Calculated properties

At the r²SCAN+rVV10 level, orthorhombic lanthanum scandate(100) (No. 62) shows a surface electron affinity (semilocal DFT) of 1.77 eV and a surface ionisation potential from a semi-local functional of 6.27 eV.
According to r²SCAN+rVV10, Ag2 Cd1 S2 Si1 Te2(100) (No. 5) has a surface electron affinity (semilocal DFT) of 3.88 eV and a surface ionisation potential from a semi-local functional of 4.98 eV.
At the r²SCAN+rVV10 level, Cs2 Li4 Na1 Sb1 Te2(100) (No. 129) (remark: a learned potential puts a cut that couldn't be used 0.23 J/m² lower) shows a surface electron affinity (semilocal DFT) of 1.93 eV and a surface ionisation potential from a semi-local functional of 3.32 eV.
According to r²SCAN+U+rVV10, manganese tungstate(010) (No. 13) has a surface electron affinity (semilocal DFT) of 3.41 eV and a surface ionisation potential from a semi-local functional of 5.91 eV.
At the r²SCAN+rVV10 level, Ga2 Hg1 Se2(0001) (No. 166) shows a surface electron affinity (semilocal DFT) of 4.13 eV and a surface ionisation potential from a semi-local functional of 5.47 eV.
At the r²SCAN+rVV10 level, Bi1 In3 S6(20-1) (No. 11) shows a surface electron affinity (semilocal DFT) of 4.00 eV and a surface ionisation potential from a semi-local functional of 5.88 eV.